Calculated properties

r²SCAN+SOC predicts that Ba2BiSbS5 (Cmc21) (remark: The undoped crystal's own electrons and holes change the coefficient by 10 μV/K or more up to 10²⁰ per cm³ at 300 K, up to 10²⁰ at 600 K and up to 10²⁰ at 900 K, and the second set's often at heavier doping and lower temperature too. Those values hang on the gap, and on giving electrons and holes the same relaxation time. r2SCAN can close a real gap. HSE06 gives these bands a gap of 0.22 eV) has an undoped a-axis Seebeck coefficient at 600 K of -21 μV K⁻¹, an undoped a-axis Seebeck coefficient at 900 K of -41 μV K⁻¹, a S_b (undoped, 300 K) of -156 μV K⁻¹, a S_b (undoped, 600 K) of -157 μV K⁻¹ and a S_b (undoped, 900 K) of -149 μV K⁻¹.